Task: estimate the HSE result for Cu$_2$GeSe$_3$ (copper germanium selenide) (Cmc2$_1$).
Answer: calculated band gap 0.8 eV
When Cu2GeSe3 (Imm2) is measured, the band gap is 0.8 eV.

Q: What does HSE give for Mg$_2$PaOsO$_8$ (Cmmm)?
A: The sizes of the largest moments within atomic spheres (Os) is 0.40 μB.

Q: What does r²SCAN+rVV10, by a search for non-collinear orders give for Bi$_2$MnTe$_4$ (manganese bismuth telluride) (R$\bar{3}$m)?
A: The net moment with spins free to turn is 0.00 μB per formula unit.

Task: estimate the r²SCAN+U result for RbCuCl$_2$F (I4/mcm).
Answer: Neel temperature 106 K, mean field temperature 318 K, Curie Weiss temperature -312 K, magnon bandwidth 166 meV, fastest magnon speed 91 km/s and slowest magnon speed 25 km/s

Task: estimate the r²SCAN+rVV10 result for Ge–As–Te glass (22 at.% Ge, 27 at.% As and 51 at.% Te) (remark: a learned potential made the glass; this method failed its lab check; its conductivities tend to be low).
Answer: Allen-Feldman thermal conductivity (100 K) 0.130 W/(m K), Allen-Feldman thermal conductivity (150 K) 0.136 W/(m K), Allen-Feldman thermal conductivity (200 K) 0.138 W/(m K), Allen-Feldman thermal conductivity (250 K) 0.139 W/(m K), Allen-Feldman thermal conductivity (400 K) 0.140 W/(m K) and Allen-Feldman thermal conductivity (500 K) 0.140 W/(m K)

Q: What does r²SCAN give for Cu$_2$ZnO$_4$ (I4$_1$/amd) (300 K)?
A: The frequency below which heat is carried in 100 nm grains (50%) is 107 cm-1 and the frequency below which heat is carried in 100 nm grains (90%) is 254 cm-1.

Q: What does r²SCAN+rVV10 give for K$_2$CoSe$_2$ (Ibam)?
A: The mean on site force constant (K) is 32 N/m, the mean on site force constant (Co) is 113 N/m and the mean on site force constant (Se) is 85 N/m.

Q: What does r²SCAN give for a dilute Al solute in NbMn2 (P63/mmc) (remark: it replaces Mn)?
A: The heat of solution at saturation is -0.15 eV and the change of volume is 1.7 Å³ per solute atom.

Task: estimate the HSE06+D3(BJ) result for an As dopant on a Te site (site 1 of 2) in ordered HfSe$_{1.5}$Te$_{0.5}$ (P3m1) (1 of 8 replaced).
Answer: density of states within about 0.4 eV of the Fermi level 0.083 states/eV per atom

Q: What does r²SCAN+SOC give for a (001)-oriented ordered Si$_{0.5}$Sn$_{0.5}$ surface (I2$_1$3) (7.1 Å layer with hydrogen surface passivation) (remark: doubtful: it includes the strain energy of another functional's geometry)?
A: The surface energy relative to the bulk and H2 molecules is -0.004 J/m².

Task: estimate the HSE result for Cs$_3$Ca$_2$I$_2$Cl$_5$ (I4/mmm).
Answer: calculated least direct gap 5.60 eV, calculated band gap with spin-orbit coupling 5.27 eV and calculated least direct gap with spin-orbit coupling 5.27 eV

Task: estimate the HSEsol result for Ca$_2$LaYGa$_2$O$_8$ (P2$_1$/m).
Answer: net magnetic moment 0.0 μB/atom

Task: estimate the TPSS result for BiVF$_6$ (Fm$\bar{3}$m) (remark: doubtful: the average over energy may be far from the value at the Fermi level itself, and can even change the other way).
Answer: density of states within about 0.2 eV of the Fermi level 1.008 states/eV per atom

Task: estimate the r²SCAN+rVV10 result for LaY$_2$Bi$_3$ (P$\bar{3}$m1).
Answer: interband ε2 (0.5 eV) 2.3, interband ε2 (0.75 eV) 2.1, interband ε2 (1 eV) 12, interband ε2 (1.25 eV) 16, interband ε2 (1.5 eV) 13 and interband ε2 (2 eV) 12

Q: What does r²SCAN give for Bi$_6$RuO$_{12}$ (P$\bar{1}$)?
A: The log moment slope with log volume is -0.09 and the hydrostatic bulk modulus is 79.3 GPa.

Task: estimate the r²SCAN+rVV10 with HSE06 band edges result for a F$\bar{4}$3m AlP(110)/Pm$\bar{3}$m LaAlO$_3$(110) heterostructure.
Answer: valence offset (film less substrate) 3.23 eV and conduction offset (film less substrate) 0.63 eV

Q: What does EAM (force field) give for Ta$_2$Fe$_2$MoNi (C2/m)?
A: The transverse speed of sound in a polycrystal is 2.538 km/s and the elastic Debye temperature is 351.1 K.

Q: What does r²SCAN+U give for Cs2CaPu3O12 (P-1)?
A: The field gradient Vzz (Cs) is -0.45 ×10²¹ V/m², the field gradient's asymmetry (Cs) is 0.81, the quadrupole coupling size (Cs) is 0.037 MHz, the highest NQR line (Cs) is 0.007 MHz, the field gradient Vzz (Ca) is -1.23 ×10²¹ V/m² and the field gradient's asymmetry (Ca) is 0.84.

Q: What does r²SCAN give for RbMgBe$_3$F$_9$ (P$\bar{6}$c2)?
A: The electron mass (in the ab plane) is 0.64 m_e and the electron mass (along c) is 0.58 m_e.

Task: estimate the r²SCANh result for V2SiO5 (Fddd).
Answer: calculated band gap 2.2 eV

Task: estimate the r²SCAN result for ordered Ba$_{0.75}$Ca$_{0.25}$Al$_2$ (R3m).
Answer: volume 25 Å³/atom

Q: What does r²SCAN+U give for CaCoFeF$_6$ (P4$_2$nm)?
A: The vibrational free energy (50 K) is 47 meV/atom, the vibrational free energy (100 K) is 45 meV/atom, the vibrational free energy (200 K) is 32 meV/atom, the vibrational free energy (298 K) is 10 meV/atom, the vibrational free energy (600 K) is -97 meV/atom and the vibrational free energy (1000 K) is -297 meV/atom.

Task: estimate the r²SCAN result for K$_2$Li$_4$SbAs (Pmm2).
Answer: mean electron effective mass 0.30 m_e

Q: What does r²SCAN+rVV10 give for La$_2$SnBr$_8$ (C2/m)?
A: The field gradient Vzz (La) is -6.26 ×10²¹ V/m², the field gradient's asymmetry (La) is 0.46, the quadrupole coupling size (La) is 31.2 MHz, the highest NQR line (La) is 6.54 MHz, the field gradient Vzz (Sn) is 6.13 ×10²¹ V/m² and the field gradient's asymmetry (Sn) is 0.17.

Q: What does r²SCAN+rVV10 with HSE06 band edges give for an I$\bar{4}$2d AgInTe$_2$(001)/F$\bar{4}$3m AgI(100) heterostructure, lattice match 2 (remark: not checked against measurements)?
A: The valence offset (film less substrate) is 0.38 eV and the conduction offset (film less substrate) is -1.10 eV.

Task: estimate the rVV10 result for Hf$_2$GeS$_4$Se$_2$ (Cm) (cell parameters taken from Hf$_2$ZrS$_4$Se$_2$).
Answer: lowest optical phonon at the zone centre (negative if imaginary) -64.82 cm⁻¹

Q: What does r²SCAN+U give for CoMn$_4$O$_8$ (C2/m) (300 K)?
A: The frequency below which heat is carried in 100 nm grains (50%) is 123 cm-1 and the frequency below which heat is carried in 100 nm grains (90%) is 334 cm-1.

Task: estimate the r²SCAN result for CaMg$_8$Ag$_4$ (I4/mmm).
Answer: density 4.05 g/cm³, energy above competing phases 11 meV/atom, cohesive energy 2.26 eV/atom and states at Fermi level 0.42 per eV per atom

Task: estimate the r²SCAN result for YIrBi (P$\bar{6}$2m).
Answer: resistivity times mean free path along worst axis 55.6 ×10⁻¹⁶ Ω m²

Q: What does HSE give for monoclinic F8 Ra2 Ru1 (No. 12)?
A: The calculated least direct gap is 2.82 eV.

Q: What does r²SCAN+rVV10 give for Rb$_2$SrPbSb$_2$ (Ibam)?
A: The mean Bader charge (Rb) is 0.74 e, the mean Bader charge (Sr) is 1.32 e, the mean Bader charge (Pb) is 0.19 e and the mean Bader charge (Sb) is -1.50 e.

Q: What does r²SCAN+rVV10 give for La$_3$SeS$_3$ (R$\bar{3}$)?
A: The width of hyperbolic range is 0.00 eV and the mean interband ε2 from 800 to 2500 nm is 4.4.